DFT results

DFT (r2SCAN) gives B2SeS2 [I41md] a formation energy from the elements of -0.34 eV/atom.
r2SCAN+D3(BJ) predicts that TiS3 [Cmcm] (+1.5% biaxial strain in the (010) plane) (remark: without LO-TO splitting) has a highest-frequency Γ mode without LO–TO splitting of 572 cm-1. Experiment gives unstrained TiS3 (P21/m) a highest zone-centre phonon of 559 cm⁻¹ (298 K, Ag mode, Raman).
PET-MAD-S 1.6 (machine-learned potential) predicts that Hf4GaSn [Pbcm] (2 + 2 superlattice) has a formation energy from the elements of -0.39 eV/atom.
optB88-vdW gives indium disilicate [P21/m] (+1.5% [100] uniaxial strain) (remark: doubtful) an orientationally averaged effective hole mass (harmonic average) of 3.876 mₑ.